Calculated properties

## La3Ni2P2N3 in I4/mmm
r2SCAN results
principal component of the electric field gradient at the nickel site: -0.94 ×10²¹ V/m²
electric field gradient asymmetry η at the nickel nucleus: 0.00
magnitude of CQ(Ni): 3.67 MHz
highest Ni NQR frequency: 1.83 MHz
principal component of the electric field gradient at the phosphorus site: 3.50 ×10²¹ V/m²
electric field gradient asymmetry η at the phosphorus nucleus: 0.00

## Ca2Ir2Al3 in C2/m
r2SCAN results
principal component of the electric field gradient at the calcium site: -4.36 ×10²¹ V/m²
electric field gradient asymmetry η at the calcium nucleus: 0.32
magnitude of CQ(Ca): 4.30 MHz
highest Ca NQR frequency: 0.912 MHz

## C16H34N6O4S2 in P-1
r2SCAN+rVV10 results
principal component of the electric field gradient at the sulfur site: 21.8 ×10²¹ V/m²
electric field gradient asymmetry η at the sulfur nucleus: 0.46
magnitude of CQ(S): 36.7 MHz
highest S NQR frequency: 19.0 MHz

## Ce3Ru4Ge13 in P42mc
r2SCAN results
principal component of the electric field gradient at the ruthenium site: 2.41 ×10²¹ V/m²
electric field gradient asymmetry η at the ruthenium nucleus: 0.82
magnitude of CQ(Ru): 26.8 MHz
highest Ru NQR frequency: 7.31 MHz

## silver aluminium selenide (AgAlSe2) in P3m1
r2SCAN results
principal component of the electric field gradient at the silver site: -9.06 ×10²¹ V/m²
electric field gradient asymmetry η at the silver nucleus: 0.00
principal component of the electric field gradient at the aluminum site: 0.137 ×10²¹ V/m²
electric field gradient asymmetry η at the aluminum nucleus: 0.00
magnitude of CQ(Al): 0.486 MHz
highest Al NQR frequency: 0.146 MHz

## YMn2AlC in Cmcm
r2SCAN results
principal component of the electric field gradient at the aluminum site: -1.62 ×10²¹ V/m²
electric field gradient asymmetry η at the aluminum nucleus: 0.64
magnitude of CQ(Al): 5.73 MHz
highest Al NQR frequency: 1.61 MHz
principal component of the electric field gradient at the carbon site: -2.91 ×10²¹ V/m²
electric field gradient asymmetry η at the carbon nucleus: 0.51

## Sc3O2Se2 in C2/m
r2SCAN results
principal component of the electric field gradient at the oxygen site: -0.75 ×10²¹ V/m²
electric field gradient asymmetry η at the oxygen nucleus: 0.56
magnitude of CQ(O): 0.464 MHz
highest O NQR frequency: 0.132 MHz
principal component of the electric field gradient at the selenium site: 3.36 ×10²¹ V/m²
electric field gradient asymmetry η at the selenium nucleus: 0.22

## FrCoPO4 in Pna2_1
r2SCAN+U results
principal component of the electric field gradient at the phosphorus site: 0.39 ×10²¹ V/m²
electric field gradient asymmetry η at the phosphorus nucleus: 0.35